At the DFT-r2SCAN level, SrMg (space group #221) shows an isochoric heat capacity (50 K) of 24.4 J/(mol K), an isochoric heat capacity (100 K) of 40.0 J/(mol K), an isochoric heat capacity (200 K) of 47.0 J/(mol K), an isochoric heat capacity (298 K) of 48.6 J/(mol K), an isochoric heat capacity (600 K) of 49.6 J/(mol K) and an isochoric heat capacity (1000 K) of 49.8 J/(mol K).
According to r²SCAN+rVV10, Cs2S3 (space group Cmc21) has an isochoric heat capacity (50 K) of 62.5 J/(mol K), an isochoric heat capacity (100 K) of 90.5 J/(mol K), an isochoric heat capacity (200 K) of 109.5 J/(mol K), an isochoric heat capacity (298 K) of 116.5 J/(mol K), an isochoric heat capacity (600 K) of 122.5 J/(mol K) and an isochoric heat capacity (1000 K) of 124.0 J/(mol K).
At the DFT-r2SCAN level, Mn4GeSe8 (space group F-43m) shows an isochoric heat capacity (50 K) of 121 J/(mol K), an isochoric heat capacity (100 K) of 228 J/(mol K), an isochoric heat capacity (200 K) of 294 J/(mol K), an isochoric heat capacity (298 K) of 309 J/(mol K), an isochoric heat capacity (600 K) of 321 J/(mol K) and an isochoric heat capacity (1000 K) of 322 J/(mol K).
At the r²SCAN+rVV10 level, (H3O)(HF)3F (space group #2) shows an isochoric heat capacity (50 K) of 40 J/(mol K), an isochoric heat capacity (100 K) of 73 J/(mol K), an isochoric heat capacity (200 K) of 108 J/(mol K), an isochoric heat capacity (298 K) of 134 J/(mol K), an isochoric heat capacity (600 K) of 185 J/(mol K) and an isochoric heat capacity (1000 K) of 220 J/(mol K).